DFT results

When C15 ZrMo2 is calculated with r2SCAN+D4, the effective isotropic shear modulus μ is 61.1 GPa, the E_iso is 166 GPa, the isotropic Poisson's ratio is 0.360, the elastic stiffness coefficient c11 is 269 GPa, the elastic stiffness coefficient c12 is 163 GPa and the elastic stiffness coefficient c13 is 163 GPa. Experimentally, it has a shear modulus of 66.1 GPa (C15 Laves, polycrystal, corrected for porosity, sample contains 5% Mo, pulse-echo ultrasound).
We ran r²SCAN on LaOsSi3 (space group I4mm, no. 107) and found that its λ is 0.53, its share of the total EPC constant due to the three lowest-frequency phonon branches is 22 %, its superconducting transition temperature is 2.0 K, its anisotropic T_c is 2.4 K, its superconducting transition temperature from the McMillan formula is 2.2 K and its superconducting transition temperature from the Allen–Dynes formula is 2.3 K.
We ran r²SCAN on CaAl2Si6O16 (space group P1, no. 1) and found that its ε_inf is 2.31, its ionic contribution to the dielectric constant is 2.47, its real part of the refractive index is 1.52, its linear birefringence is 0.021, its sub-gap reflectivity R is 0.042 and its α_el is 25.5 Å³ per formula unit.
When Cs3CeY3Se8 (space group R-3m, no. 166) is calculated with r2SCAN+rVV10, the V_zz at the Cs nucleus is -12.8 ×10²¹ V/m², the EFG asymmetry parameter η at the Cs site is 0.51, the magnitude of the Cs quadrupole coupling constant is 1.06 MHz, the highest zero-field quadrupole resonance frequency of the Cs nuclei is 0.222 MHz, the V_zz at the Ce nucleus is 5.36 ×10²¹ V/m² and the EFG asymmetry parameter η at the Ce site is 0.00.
We ran HSE06 with spin-orbit coupling where it matters, over all directions on ScInS2 (space group R-3m, no. 166) and found that its electron effective mass is 0.69 mₑ.
When a self-trapped hole (STH) in Bi2OS2 (space group P4/nmm, no. 129) is calculated with r2SCAN+rVV10 (remark: no self-trapped carrier was found), the trapping energy is 0.00 eV.
When Nb5W4Mn (space group P4/mmm, no. 123) is calculated with r²SCAN, the saturation magnetization is 0.066 T and the degree of spin polarisation at the Fermi energy is -16 %.
When Na5IO4Cl2 (space group Amm2, no. 38) is calculated with r2SCAN shifted to the HSE06 gap, the optical absorption edge at 1 μm⁻¹ (direct transitions only) is 4.67 eV, the calculated blueshift of the absorption onset from the bandgap is 0.01 eV, the optical absorption edge at 10 μm⁻¹ (direct transitions only) is 5.05 eV, the direct optical absorption coefficient α at λ = 589 nm is 0.00 per μm and the photovoltaic efficiency limit of a 0.5 μm film from direct optical transitions is 0.0 %.
We ran DFT-LDA on L12 TiCo3 (space group Pm-3m, no. 221) ([111] axis strained uniaxially by +0.75%) and found that its D(E) averaged from about 0.2 eV below to about 0.2 eV above E_F is 1.468 states/eV per atom, its mean carrier speed at the Fermi energy is 2.259 10⁵ m/s and its maximum site-projected spin moment is 0.000 μB.
We ran AFQMC on cohesion (with the RPA's size correction) on SiOF2 (space group Ama2) and found that its AFQMC cohesive energy is 5.57 eV atom⁻¹ and its ratio of the correlation contribution to the total cohesive energy is 27 %.
We ran r2SCAN+rVV10 on Na2LiInI6 (space group R3) and found that its calculated energy band gap is 2.31 eV.
We ran r²SCAN on PdGaAl4 (space group I41/amd) and found that its avg. Bader charge (Pd) is -3.82 e, its avg. Bader charge (Ga) is -2.56 e and its avg. Bader charge (Al) is 1.59 e.